Calculated properties

Compound	Symmetry	Case	Functional	Remark	Result
baddeleyite (zirconium dioxide)	-	Nb-on-Zr substitution	HSE06 hybrid DFT	-	(+/0) donor level above the valence band 3.79 eV; donor ionization energy (+/0) 1.42 eV; acceptor ionization energy (0/-) 4.43 eV; (0/-) acceptor level below the conduction band 0.77 eV
chalcopyrite-type CuPN₂	-	Zn-on-Cu substitution	DD-RSH-CAM	-	(+/0) donor level above the valence band 4.08 eV; donor ionization energy (+/0) 0.05 eV
BeGeN2	Pna21	Li on Be's site	HSE06 hybrid DFT	further charges may be stable	acceptor ionization energy (0/-) 0.44 eV; (0/-) acceptor level below the conduction band 4.58 eV
C₉H₅CrNO₄	P2₁/c	vacant N site	r²SCAN+rVV10 with HSE06 band edges	-	acceptor ionization energy (0/-) 1.56 eV; (0/-) acceptor level below the conduction band 1.14 eV
cubic boron phosphide	-	Be-on-B substitution	r²SCAN with HSE06 band edges	-	acceptor ionization energy (0/-) 0.21 eV; (0/-) acceptor level below the conduction band 1.76 eV
rutile stannic oxide	P4₂/mnm	In-on-Sn substitution paired with a Zn-on-Sn substitution	HSE06 hybrid DFT	the host may rearrange around In_Sn–Zn_Sn(0); the host may rearrange around In_Sn–Zn_Sn(-1)	acceptor ionization energy (0/-) 1.35 eV; (0/-) acceptor level below the conduction band 1.49 eV